Simulation summary

Formula; Space group; System; Method; Remark; Result
RhV₄; C2/m, #12; -; LDA; -; density of states within about 0.2 eV of the Fermi energy 0.860 states/eV per atom
PdV (110); Pnma, #62; slab thickness = 3.9 Å; HSE06; -; density of states within about 0.2 eV of the Fermi energy 0.621 states/eV per atom
Ni₂TaMg; P4/mmm, #123; -; r²SCAN; -; "density of states within about 0.2 eV of the Fermi energy 0.502 states/eV per atom; average Fermi velocity 4.329 10⁵ m/s; shear modulus (VRH average) 55.86 GPa; Young's modulus (Voigt–Reuss–Hill average) 144.6 GPa; C11 195.0 GPa; C12 113.7 GPa"
ZrTiCN; R3m, #160; -; LDA; -; "density of states within about 0.2 eV of the Fermi energy 0.314 states/eV per atom; average Fermi velocity 6.378 10⁵ m/s"
PtGe₂; Pnnm, #58; -1% biaxial strain parallel to (001); r2SCAN+SOC; -; density of states within about 0.2 eV of the Fermi energy 0.393 states/eV per atom
La7In; Fm-3m; -; PBEsol; -; "density of states within about 0.2 eV of the Fermi energy 1.272 states/eV per atom; shear modulus (VRH average) 20.64 GPa; Young's modulus (Voigt–Reuss–Hill average) 51.71 GPa; C11 49.28 GPa; C12 27.63 GPa; C44 31.75 GPa"
BaZn2Al5; Immm; (010) surface, 11.0 Å film; r²SCAN; doubtful; density of states within about 0.2 eV of the Fermi energy 0.349 states/eV per atom
InGeGaTe₃; I4mm, #107; -1% biaxial strain parallel to (100); PBEsol; doubtful: the average over energy may be far from the value at the Fermi level itself, and can even change the other way; density of states within about 0.2 eV of the Fermi energy 0.397 states/eV per atom
WAg2Cu; P4/mmm; -; HSE06; -; density of states within about 0.2 eV of the Fermi energy 0.440 states/eV per atom
W₃TaN₄; Cmm2, #35; -; PBEsol; -; "density of states within about 0.2 eV of the Fermi energy 0.444 states/eV per atom; shear modulus (VRH average) 193.9 GPa; Young's modulus (Voigt–Reuss–Hill average) 499.8 GPa; ν (Hill average) 0.289; speed of sound (longitudinal, polycrystalline) 6.376 km s⁻¹; transverse sound velocity vt of the polycrystalline aggregate 3.475 km s⁻¹"
TiCu2Al; Fm-3m; -1.5% uniaxial strain along [110]; vdW-DF2; -; "density of states within about 0.2 eV of the Fermi energy 0.481 states/eV per atom; average Fermi velocity 4.406 10⁵ m/s; E_strained − E_unstrained 0.966 meV per atom; uniaxial stress (tension positive) -1.552 GPa"
Pb₂Cu₂Zr; I4/mmm, #139; keeping the ZrCu₂Ge₂ lattice; WC; -; density of states within about 0.2 eV of the Fermi energy 0.361 states/eV per atom
Ir₂LaB₂N; I4/mmm, #139; +0.8% uniaxial deformation along [001]; LDA; -; "density of states within about 0.2 eV of the Fermi energy 0.199 states/eV per atom; E_strained − E_unstrained 0.570 meV per atom; uniaxial stress (tension positive) 1.951 GPa"
Hf2S2SeTe; P3m1; -; PBEsol; -; density of states within about 0.2 eV of the Fermi energy 0.236 states/eV per atom
Ag; Fm3̄m, #225; +0.75% biaxial strain parallel to (111); HSE06; -; "density of states within about 0.2 eV of the Fermi energy 0.238 states/eV per atom; average Fermi velocity 16.08 10⁵ m/s"
Al₂InNSb₂; Imm2, #44; -; HSE06; -; density of states within about 0.2 eV of the Fermi energy 0.030 states/eV per atom
MoNb₂S₂Se₄; P3m1, #156; -; GFN1-xTB (tight binding); doubtful: it relaxed to a cell whose proportions differ from the given one's by over 8%; density of states within about 0.2 eV of the Fermi energy 1.039 states/eV per atom
Sn₄CuPd; P4/mmm, #123; +1.5% [001] uniaxial strain, lateral dimensions fixed; HSE06; -; "density of states within about 0.2 eV of the Fermi energy 0.338 states/eV per atom; E_strained − E_unstrained 1.940 meV per atom; uniaxial stress (tension positive) 1.853 GPa"
Ag₂LaCaAs₂; P3̄m1, #164; keeping the CaLaPd₂As₂ lattice; PBEsol; -; "density of states within about 0.2 eV of the Fermi energy 0.349 states/eV per atom; ħω_p (directional average) 2.731 eV; intraband plasma frequency ωp (E ∥ ab) 3.006 eV; unscreened plasma frequency along c 2.075 eV; mean ρ0 × λ over crystal directions 28.30 10⁻¹⁶ Ω m²; ab-plane ρ × λ 23.83 10⁻¹⁶ Ω m²"
In₃Ge; I4/mmm, #139; -; optB88-vdW; doubtful; density of states within about 0.2 eV of the Fermi energy 0.487 states/eV per atom
InIrFeHf; F4̄3m, #216; -1.2% biaxial strain parallel to (110); AM05; -; "density of states within about 0.2 eV of the Fermi energy 0.265 states/eV per atom; average Fermi velocity 2.421 10⁵ m/s"
Ta₅CoNb₂; Imm2, #44; -; PBEsol; -; density of states within about 0.2 eV of the Fermi energy 0.966 states/eV per atom
Pd₃Se₄; C2/m, #12; -1% uniaxial deformation along [100]; WC; -; density of states within about 0.2 eV of the Fermi energy 0.466 states/eV per atom
Cd₂Zn; Fm3̄m, #225; keeping the ZnSn₂ lattice; mBEEF; doubtful; "density of states within about 0.2 eV of the Fermi energy 0.381 states/eV per atom; average Fermi velocity 12.04 10⁵ m/s"
Al₃V₅ (100); I4̄m2, #119; slab thickness = 7.4 Å; r²SCAN; -; density of states within about 0.2 eV of the Fermi energy 0.880 states/eV per atom
Cu2SiSe3; Imm2; -; r2SCAN+D3(BJ); -; density of states within about 0.2 eV of the Fermi energy 0.075 states/eV per atom
MgGe2; I4/mmm; -; MS-B86bl; -; "density of states within about 0.2 eV of the Fermi energy 0.447 states/eV per atom; average Fermi velocity 11.49 10⁵ m/s; E − E(R3̄m) 64.78 meV per atom"
Cu₃Si; -; film with its surfaces parallel to the (0001) planes, approximately 8 Å thick, with Pd on the outermost Cu sites; HSE06; doubtful; density of states within about 0.2 eV of the Fermi energy 0.342 states/eV per atom
Ru₂Sc₃Zn; P4/mmm, #123; -; PBEsol; -; "density of states within about 0.2 eV of the Fermi energy 0.630 states/eV per atom; shear modulus (VRH average) 50.55 GPa; Young's modulus (Voigt–Reuss–Hill average) 132.8 GPa; C11 206.2 GPa; C12 90.67 GPa; C13 83.88 GPa"
In₂Zn; Cmmm, #65; keeping the MgIn₂ lattice; r2SCAN+D3(BJ); -; density of states within about 0.2 eV of the Fermi energy 0.399 states/eV per atom
Ge₂S₃; C2/m, #12; -; optB86b-vdW; -; density of states within about 0.2 eV of the Fermi energy 0.372 states/eV per atom
Cr2CdC; R3m; -; HISS; doubtful: the cell isn't fully relaxed; "density of states within about 0.2 eV of the Fermi energy 0.264 states/eV per atom; spin polarization near the Fermi level -31.54 %; maximum spin magnetic moment on a single atom 3.132 μ_B"